- Ba2CaCu2CdO6 in P4/mmm: DFT (r2SCAN) electron DOS effective mass 2.4 m0, 300 K effective density of conduction-band states NC 9.2e+19 cm⁻³, energy separation to the next conduction band of the same spin 0.00 eV, hole effective mass 0.48 m0, density of states effective mass of holes 2.7 m0, VB effective density of states at 300 K 1.1e+20 cm⁻³
- hexagonal vanadium monosulfide in P63/mmc: DFT (r2SCAN) electron DOS effective mass 5.6 m0, 300 K effective density of conduction-band states NC 3.3e+20 cm⁻³, energy separation to the next conduction band of the same spin 0.00 eV, hole effective mass 3.6 m0, density of states effective mass of holes 8.6 m0, VB effective density of states at 300 K 6.3e+20 cm⁻³
- rhombohedral Na3NpCl6 in R-3: r²SCAN+rVV10 electron DOS effective mass 26 m0, 300 K effective density of conduction-band states NC 3.4e+21 cm⁻³, energy separation to the next conduction band of the same spin 0.17 eV, energy offset to the CBM of the other spin channel 0.78 eV, hole effective mass 30 m0, density of states effective mass of holes 10 m0
- triclinic Bi2V3(PO4)6 in P1: r²SCAN+U electron DOS effective mass 10 m0, 300 K effective density of conduction-band states NC 8.3e+20 cm⁻³, energy separation to the next conduction band of the same spin 0.01 eV, energy offset to the CBM of the other spin channel 0.16 eV, hole effective mass 44 m0, density of states effective mass of holes 13 m0
- Cs4Rb3AgF8 in C2/m: DFT (r2SCAN) electron DOS effective mass 0.63 m0, 300 K effective density of conduction-band states NC 1.3e+19 cm⁻³, ΔE to next CB 1.25 eV, hole effective mass 17 m0, density of states effective mass of holes 17 m0, VB effective density of states at 300 K 1.8e+21 cm⁻³
- monoclinic lanthanum chloromolybdate in P21/c: DFT (r2SCAN) electron DOS effective mass 4.9 m0, 300 K effective density of conduction-band states NC 2.8e+20 cm⁻³, ΔE to next CB 0.00 eV, hole effective mass 1.9 m0, density of states effective mass of holes 2.4 m0, VB effective density of states at 300 K 9.2e+19 cm⁻³
- triclinic C18H16CdN14O2 in P-1: r²SCAN+rVV10 electron DOS effective mass 8.5 m0, 300 K effective density of conduction-band states NC 6.3e+20 cm⁻³, ΔE to next CB 0.05 eV, hole effective mass 7.8 m0, density of states effective mass of holes 7.3 m0, VB effective density of states at 300 K 5e+20 cm⁻³
- Cd2B2O5 in P-1: DFT (r2SCAN) electron DOS effective mass 0.44 m0, 300 K effective density of conduction-band states NC 7.3e+18 cm⁻³, ΔE to next CB 1.77 eV, hole effective mass 5.0 m0, density of states effective mass of holes 10 m0, VB effective density of states at 300 K 8.3e+20 cm⁻³
- orthorhombic Sr2PaS4 in Pbam: r²SCAN+rVV10 electron DOS effective mass 8.2 m0, 300 K effective density of conduction-band states NC 5.9e+20 cm⁻³, energy separation to the next conduction band of the same spin 0.00 eV, density of states effective mass of holes 21 m0, VB effective density of states at 300 K 2.5e+21 cm⁻³, energy offset ΔE to the next same-spin valence band 0.00 eV
- orthorhombic Sr2HgF6 in Immm: DFT (r2SCAN) electron DOS effective mass 0.74 m0, 300 K effective density of conduction-band states NC 1.6e+19 cm⁻³, ΔE to next CB 4.73 eV, hole effective mass 4.0 m0, density of states effective mass of holes 6.8 m0, VB effective density of states at 300 K 4.4e+20 cm⁻³
- orthorhombic palladium tetrafluoride in Fdd2: DFT (r2SCAN) electron DOS effective mass 14 m0, 300 K effective density of conduction-band states NC 1.2e+21 cm⁻³, ΔE to next CB 0.23 eV, hole effective mass 9.2 m0, density of states effective mass of holes 8.7 m0, VB effective density of states at 300 K 6.5e+20 cm⁻³
- monoclinic K2BiNpS4 in P2/m: r²SCAN+rVV10 electron DOS effective mass 0.85 m0, 300 K effective density of conduction-band states NC 2e+19 cm⁻³, energy separation to the next conduction band of the same spin 0.02 eV, hole effective mass 12 m0, density of states effective mass of holes 9.6 m0, VB effective density of states at 300 K 7.5e+20 cm⁻³
- trigonal Tl3NpBr2F6 in P-3m1: DFT (r2SCAN) electron DOS effective mass 21 m0, 300 K effective density of conduction-band states NC 2.5e+21 cm⁻³, energy separation to the next conduction band of the same spin 0.00 eV, energy offset to the CBM of the other spin channel 0.50 eV, hole effective mass 0.54 m0, density of states effective mass of holes 0.48 m0
- K2PdBr4F2 in C2/m: r²SCAN+rVV10 electron DOS effective mass 1.8 m0, 300 K effective density of conduction-band states NC 6.3e+19 cm⁻³, ΔE to next CB 0.91 eV, hole effective mass 1.1 m0, density of states effective mass of holes 1.6 m0, VB effective density of states at 300 K 4.9e+19 cm⁻³
- triclinic RbAsClF3 in P-1: DFT (r2SCAN) electron DOS effective mass 10 m0, 300 K effective density of conduction-band states NC 7.9e+20 cm⁻³, ΔE to next CB 0.06 eV, hole effective mass 9.3 m0, density of states effective mass of holes 11 m0, VB effective density of states at 300 K 8.8e+20 cm⁻³
- monoclinic Cu2CdGeTe2Se2 in C2: r²SCAN+rVV10 electron DOS effective mass 0.053 m0, 300 K effective density of conduction-band states NC 3.1e+17 cm⁻³, ΔE to next CB 1.49 eV, hole effective mass 0.47 m0, density of states effective mass of holes 0.69 m0, VB effective density of states at 300 K 1.4e+19 cm⁻³